With r2SCAN+rVV10, we obtain for PrCr2Si2C (space group P4/mmm) a density of 5.94 g/cm³, an energy above competing phases of 15 meV/atom and a states at Fermi level of 0.43 per eV per atom.